Calculated properties

Crystal, Space group, Case, Functional, Remark, Result
usovite-type Ba₂CaCuV₂F₁₄, -, -, HSE06, -, sizes of the largest moments within atomic spheres (V) 1.51 μB; sizes of the largest moments within atomic spheres (Cu) 0.82 μB
MgCdSc8Zr2, I4/mmm, -, r2SCAN, -, density of states within about 0.4 eV of the Fermi level 1.324 states/eV per atom
YIn3 on β-Ga2O3(001), -, -, r2SCAN with HSE06 band edges, this method failed its lab check, electron barrier -0.12 eV; hole barrier 4.31 eV
rhombohedral Sn₂Se₃, R3̄m, -, r2SCAN+rVV10, -, volume 26.9 Å³ per atom
cubic KTl₄F₁₂, Im3̄, -, r2SCAN, -, volume 19.4 Å³ per atom
NiCu4Ag4, I4/mmm, -, HSE06, -, volume 14.4 Å³ per atom
triclinic C₁₀H₈ClNO, P1̄, -, r2SCAN+rVV10, -, calculated least direct gap 3.23 eV
tetragonal MgRh₂In, P4/mmm, "In(Rh)⁰, 32-atom cell, from the pure elements", SevenNet-l3i5 (machine-learned potential), -, formation energy 1.29 eV